With PBE, we obtain for HfZrO<sub>4</sub> (Pmc2<sub>1</sub>, no. 26) a cell volume V of 144.1 Å³ and a number of atoms in the cell of 12.
Calculations on Na2H(OH) (P21/m) with r²SCAN+rVV10 yield a cell volume of 115.0 Å³, a number of atoms in the cell of 10 and a volume per atom of 11.50 Å³.